{"compound": "tetragonal MnTh2N4", "space_group": "I4/mmm, tetragonal", "method": "PBEsol+DMFT at 600 K, paramagnetic", "DMFT instantaneous local magnetic moment [μ_B]": 2.99, "long-lived local magnetic moment (DMFT) [μ_B]": 2.68, "DMFT-calculated electronic gap of the paramagnet [eV]": 0.0}